DFT results

Formula & Symmetry & Theory & Remark & Result \\
\hline
La$_2$PtCu$_4$Ge$_3$ & P-4m2 & DFT-r2SCAN & - & states at the Fermi level per eV per atom of its element (La 5d) 0.60; states at the Fermi level per eV per atom of its element (La 4f) 0.082; states at the Fermi level per eV per atom of its element (Pt 5d) 0.33; states at the Fermi level per eV per atom of its element (Cu 3d) 0.14; states at the Fermi level per eV per atom of its element (Ge 4s) 0.033; states at the Fermi level per eV per atom of its element (Ge 4p) 0.42 \\
Sr$_4$ZnIn & P4/mmm & DFT-r2SCAN & - & quadrupole coupling size (In) 145 MHz; highest NQR line (In) 24.2 MHz \\
Mg$_2$FeV$_3$O$_{11}$ & P-1 & r²SCAN+U & - & elastic constant (C24) 2.4 GPa; elastic constant (C25) -1.8 GPa; elastic constant (C26) -12.1 GPa; elastic constant (C34) -9.7 GPa; elastic constant (C35) -1.7 GPa; elastic constant (C36) 6.3 GPa \\
IrPd$_2$Al$_2$ & Cmmm & DFT-r2SCAN & elastically unstable & density 10.6 g/cm³ \\